## Ti2GeN (space group R-3m)
hybrid DFT (HSE06) results
cell volume (hexagonal axes, Z = 3): 153.6 Å³

## Sc2AuZn3 (space group Pmm2)
DFT (r2SCAN) results
cell volume (Z = 1): 105.4 Å³
volume per atom: 17.57 Å³

## rhombohedral perovskite LaGaO$_{3}$
DFT-PBEsol results
cell volume (hexagonal axes): 350.6 Å³
number of atoms in the cell: 30

## Sc$_{4}$In intermetallic (space group I4/m, No. 87)
DFT (r2SCAN) results
cell volume (Z = 2): 236.7 Å³